Computed values

We ran r2SCAN meta-GGA on rhombohedral Sc8AsSe4S3 (R-3m) and found that its real permittivity ε′ at 633 nm is -3.4 and its ε2 at 633 nm is 4.8.

When TaRhB2 (Pnma) is calculated with r2SCAN meta-GGA, the real permittivity ε′ at 633 nm is 0.98 and the ε2 at 633 nm is 29.

We ran r2SCAN meta-GGA on orthorhombic Hf2Rh5Au intermetallic (Pbam) and found that its real permittivity ε′ at 633 nm is 5.7 and its ε2 at 633 nm is 15.

When hexagonal Ta6CoAl2 intermetallic (P-62m) is calculated with r2SCAN meta-GGA, the real permittivity ε′ at 633 nm is 3.8 and the ε2 at 633 nm is 23.

We ran r2SCAN meta-GGA on trigonal ordered ZrSb0.5As0.25P0.25 (P-3m1) and found that its real permittivity ε′ at 633 nm is 3.9 and its ε2 at 633 nm is 17.

When Sr3Mg7Ge4 (C2/m) is calculated with r2SCAN meta-GGA, the real permittivity ε′ at 633 nm is 7.7 and the ε2 at 633 nm is 19.

We ran r2SCAN meta-GGA on tetragonal ScGaAl2 intermetallic (P4/mmm) and found that its real permittivity ε′ at 633 nm is 12 and its ε2 at 633 nm is 40.

When ScCuAuZn (F-43m) is calculated with r2SCAN meta-GGA, the real permittivity ε′ at 633 nm is -9.9 and the ε2 at 633 nm is 6.7.

When tetragonal potassium manganese telluride KMnTe2 (I-4m2) is calculated with r²SCAN+rVV10, the real permittivity ε′ at 633 nm is 2.7 and the ε2 at 633 nm is 0.23.

When LaRh2In2 (P4/nmm) is calculated with r2SCAN meta-GGA, the real permittivity ε′ at 633 nm is -2.7 and the ε2 at 633 nm is 21.

When Sc2Au4ZnSn (R-3m) is calculated with r2SCAN meta-GGA, the real permittivity ε′ at 633 nm is -11 and the ε2 at 633 nm is 17.

When ZrTi2InB (P4/mmm) is calculated with r2SCAN meta-GGA, the real permittivity ε′ at 633 nm is 17 and the ε2 at 633 nm is 22.

When monoclinic AuBi3 intermetallic (P21/m) is calculated with r²SCAN+rVV10, the real permittivity ε′ at 633 nm is -22 and the ε2 at 633 nm is 32.

We ran r2SCAN meta-GGA on hexagonal Sc4AlC2S (P-6m2) and found that its real permittivity ε′ at 633 nm is 5.6 and its ε2 at 633 nm is 11.

We ran r2SCAN meta-GGA on La2Pd3PtGa2 (P3m1) and found that its real permittivity ε′ at 633 nm is -2.7 and its ε2 at 633 nm is 8.7.

When monoclinic Ba3Au2In4 intermetallic (C2/m) is calculated with r2SCAN meta-GGA, the real permittivity ε′ at 633 nm is -2.9 and the ε2 at 633 nm is 21.

We ran r2SCAN meta-GGA on hexagonal tin tantalum sulfide SnTa3S8 (P63mc) and found that its real permittivity ε′ at 633 nm is 5.1 and its ε2 at 633 nm is 8.3.

When monoclinic zirconium iridium silicide Zr2IrSi2 (C2/m) is calculated with r2SCAN meta-GGA, the real permittivity ε′ at 633 nm is 8.1 and the ε2 at 633 nm is 21.

We ran r²SCAN+rVV10 on La5Y3Se8 (R-3m) and found that its real permittivity ε′ at 633 nm is -2.6 and its ε2 at 633 nm is 2.9.

We ran r2SCAN meta-GGA on La3Co2Ga3 (C2/m) and found that its real permittivity ε′ at 633 nm is -0.38 and its ε2 at 633 nm is 21.

We ran r2SCAN meta-GGA on Ta5NbMo4 (P4/mmm) and found that its real permittivity ε′ at 633 nm is -3.1 and its ε2 at 633 nm is 17.

We ran r2SCAN meta-GGA on Mg3Zr12Ti (P4/mmm) and found that its real permittivity ε′ at 633 nm is -5.8 and its ε2 at 633 nm is 20.

When tetragonal Sr2Rh3PdBi4 intermetallic (P-4m2) is calculated with r²SCAN+rVV10, the real permittivity ε′ at 633 nm is -3.6 and the ε2 at 633 nm is 9.8.

We ran r2SCAN meta-GGA on tetragonal Y4Ir3Au intermetallic (P4/mmm) and found that its real permittivity ε′ at 633 nm is -5.1 and its ε2 at 633 nm is 9.6.